{"formula": "CoPS (cobalt phosphosulfide)", "sg": "Pca21", "xc": "PBEsol", "conventional cell volume (Z = 4) [Å³]": 152.4}
{"formula": "La4ZnIn", "sg": "P4/mmm", "xc": "optB88-vdW", "conventional cell volume (6 atoms) [Å³]": 187.1, "volume per atom [Å³]": 31.18}
{"formula": "ilmenite-type ZnGeO3", "sg": "R-3", "xc": "PET-OMAD-S (machine-learned potential)", "conventional cell volume (hexagonal axes, Z = 6) [Å³]": 297.4}
{"formula": "Sr3In2O5Br2", "sg": "I4/mmm", "xc": "r2SCAN+rVV10", "conventional cell volume (24 atoms) [Å³]": 435.6}
{"formula": "TiIr2Al", "sg": "Fm-3m", "xc": "PBEsol", "conventional cell volume [Å³]": 225.8, "number of formula units Z": 4}
{"formula": "BeHg4Te5", "sg": "I-4", "xc": "PBEsol", "conventional cell volume [Å³]": 628.4, "number of formula units Z": 2, "volume per atom [Å³]": 31.42}
{"formula": "Sm3BiO6", "sg": "Ia-3", "xc": "r2SCAN", "conventional cell volume (80 atoms) [Å³]": 1322}
{"formula": "Ti2Al", "sg": "I4/mmm", "xc": "HISS+SOC", "conventional cell volume (6 atoms) [Å³]": 97.37}
{"formula": "Sr2NH (strontium nitride hydride)", "sg": "R-3m", "xc": "r2SCANh", "conventional cell volume (hexagonal axes) [Å³]": 237.2, "number of atoms in the cell": 12}
{"formula": "CoNb3S6", "sg": "P6322", "xc": "r2SCAN", "conventional cell volume (Z = 2) [Å³]": 350.2}
{"formula": "PbHg4Se5", "sg": "I-4m2", "xc": "r2SCAN", "conventional cell volume [Å³]": 628.6, "number of formula units Z": 2}
{"formula": "Gd2S2Te", "sg": "P-3m1", "xc": "PBEsol", "conventional cell volume [Å³]": 130.6, "number of formula units Z": 1}